DFT results

phonons at Γ and the response to a field (r2SCAN+rVV10) predicts that rhombohedral bismuth telluride has a static permittivity, as AMSET was given it of 73.5 and a polar phonon's effective energy of 16 meV.
phonons at Γ and the response to a field (r2SCAN+rVV10) predicts that ordered GaSb0.25As0.75 [P-43m] has a static permittivity, as AMSET was given it of 14.8 and a polar phonon's effective energy of 34 meV.